First-principles data

C$_3$Hf$_4$Sn in P6$_3$/mmc
functional: r2SCAN meta-GGA
reflectivity for light of wavelength 450 nm: 46 %
reflectivity for light of wavelength 550 nm: 49 %
reflectivity for light of wavelength 633 nm: 52 %
reflectivity for light of wavelength 650 nm: 53 %

Ag$_4$In$_4$Sr$_3$ in Immm
functional: r2SCAN meta-GGA
reflectivity for light of wavelength 450 nm: 57 %
reflectivity for light of wavelength 550 nm: 60 %
reflectivity for light of wavelength 633 nm: 56 %
reflectivity for light of wavelength 650 nm: 57 %

ordered LaAu$_2$In$_{0.5}$Ga$_{1.5}$ in P-4m2
functional: r2SCAN meta-GGA
reflectivity for light of wavelength 450 nm: 43 %
reflectivity for light of wavelength 550 nm: 57 %
reflectivity for light of wavelength 633 nm: 59 %
reflectivity for light of wavelength 650 nm: 59 %

BaPtCu2 in R3m
functional: r2SCAN meta-GGA
reflectivity for light of wavelength 450 nm: 48 %
reflectivity for light of wavelength 550 nm: 47 %
reflectivity for light of wavelength 633 nm: 45 %
reflectivity for light of wavelength 650 nm: 46 %

Al$_4$CoNi$_3$ in P4/mmm
functional: r2SCAN meta-GGA
reflectivity for light of wavelength 450 nm: 42 %
reflectivity for light of wavelength 550 nm: 35 %
reflectivity for light of wavelength 633 nm: 42 %
reflectivity for light of wavelength 650 nm: 44 %

Ag$_4$Bi$_4$Ca$_3$ in Immm
functional: r²SCAN+rVV10
reflectivity for light of wavelength 450 nm: 52 %
reflectivity for light of wavelength 550 nm: 49 %
reflectivity for light of wavelength 633 nm: 46 %
reflectivity for light of wavelength 650 nm: 46 %

In$_3$Mg$_8$ in C2/m
functional: r2SCAN meta-GGA
reflectivity for light of wavelength 450 nm: 87 %
reflectivity for light of wavelength 550 nm: 86 %
reflectivity for light of wavelength 633 nm: 85 %
reflectivity for light of wavelength 650 nm: 85 %

Cu$_2$V in I4/mmm
functional: r2SCAN meta-GGA
reflectivity for light of wavelength 450 nm: 54 %
reflectivity for light of wavelength 550 nm: 52 %
reflectivity for light of wavelength 633 nm: 55 %
reflectivity for light of wavelength 650 nm: 56 %

As$_3$Mg$_5$N$_2$Sr$_2$ in I4/mmm
functional: r2SCAN meta-GGA
reflectivity for light of wavelength 450 nm: 29 %
reflectivity for light of wavelength 550 nm: 21 %
reflectivity for light of wavelength 633 nm: 15 %
reflectivity for light of wavelength 650 nm: 15 %

Ga$_4$PdRhY$_2$ in Amm2
functional: r2SCAN meta-GGA
reflectivity for light of wavelength 450 nm: 46 %
reflectivity for light of wavelength 550 nm: 51 %
reflectivity for light of wavelength 633 nm: 54 %
reflectivity for light of wavelength 650 nm: 54 %

Fe$_3$Pt in Cmcm
functional: r2SCAN meta-GGA
reflectivity for light of wavelength 450 nm: 51 %
reflectivity for light of wavelength 550 nm: 56 %
reflectivity for light of wavelength 633 nm: 59 %
reflectivity for light of wavelength 650 nm: 60 %

Al$_2$Au$_3$Zr in P6$_3$/mmc
functional: r2SCAN meta-GGA
reflectivity for light of wavelength 450 nm: 49 %
reflectivity for light of wavelength 550 nm: 53 %
reflectivity for light of wavelength 633 nm: 56 %
reflectivity for light of wavelength 650 nm: 56 %

Al$_2$SnY$_2$ in P4/mbm
functional: r2SCAN meta-GGA
reflectivity for light of wavelength 450 nm: 52 %
reflectivity for light of wavelength 550 nm: 55 %
reflectivity for light of wavelength 633 nm: 57 %
reflectivity for light of wavelength 650 nm: 56 %

GaRu$_4$Zr$_3$ in P4/mmm
functional: r2SCAN meta-GGA
reflectivity for light of wavelength 450 nm: 51 %
reflectivity for light of wavelength 550 nm: 51 %
reflectivity for light of wavelength 633 nm: 51 %
reflectivity for light of wavelength 650 nm: 51 %

Al$_4$PdRhSc$_2$ in Amm2
functional: r2SCAN meta-GGA
reflectivity for light of wavelength 450 nm: 47 %
reflectivity for light of wavelength 550 nm: 52 %
reflectivity for light of wavelength 633 nm: 55 %
reflectivity for light of wavelength 650 nm: 56 %

Ag$_6$Au$_6$Sr in Immm
functional: r2SCAN meta-GGA
reflectivity for light of wavelength 450 nm: 52 %
reflectivity for light of wavelength 550 nm: 73 %
reflectivity for light of wavelength 633 nm: 79 %
reflectivity for light of wavelength 650 nm: 79 %

Al$_6$PdSr$_2$ in P-3m1
functional: r2SCAN meta-GGA
reflectivity for light of wavelength 450 nm: 59 %
reflectivity for light of wavelength 550 nm: 59 %
reflectivity for light of wavelength 633 nm: 61 %
reflectivity for light of wavelength 650 nm: 62 %

Ag$_2$Au$_2$Pd$_2$Pt in C2/m
functional: r2SCAN meta-GGA
reflectivity for light of wavelength 450 nm: 56 %
reflectivity for light of wavelength 550 nm: 61 %
reflectivity for light of wavelength 633 nm: 65 %
reflectivity for light of wavelength 650 nm: 66 %

BCoNi$_2$ in Cmcm
functional: r2SCAN meta-GGA
reflectivity for light of wavelength 450 nm: 51 %
reflectivity for light of wavelength 550 nm: 56 %
reflectivity for light of wavelength 633 nm: 63 %
reflectivity for light of wavelength 650 nm: 64 %

SrCa2YPt in P4/mmm
functional: r2SCAN meta-GGA
reflectivity for light of wavelength 450 nm: 55 %
reflectivity for light of wavelength 550 nm: 59 %
reflectivity for light of wavelength 633 nm: 58 %
reflectivity for light of wavelength 650 nm: 57 %

MnZn$_2$ in P6/mmm
functional: r2SCAN meta-GGA
reflectivity for light of wavelength 450 nm: 51 %
reflectivity for light of wavelength 550 nm: 53 %
reflectivity for light of wavelength 633 nm: 56 %
reflectivity for light of wavelength 650 nm: 56 %

ScMgRuPt in F-43m
functional: r2SCAN meta-GGA
reflectivity for light of wavelength 450 nm: 44 %
reflectivity for light of wavelength 550 nm: 47 %
reflectivity for light of wavelength 633 nm: 53 %
reflectivity for light of wavelength 650 nm: 56 %

FeNi$_2$Rh$_5$ in I4/mmm
functional: r2SCAN meta-GGA
reflectivity for light of wavelength 450 nm: 71 %
reflectivity for light of wavelength 550 nm: 74 %
reflectivity for light of wavelength 633 nm: 75 %
reflectivity for light of wavelength 650 nm: 75 %

CeZn$_{11}$ in I4$_1$/amd
functional: r2SCAN meta-GGA
reflectivity for light of wavelength 450 nm: 66 %
reflectivity for light of wavelength 550 nm: 65 %
reflectivity for light of wavelength 633 nm: 67 %
reflectivity for light of wavelength 650 nm: 67 %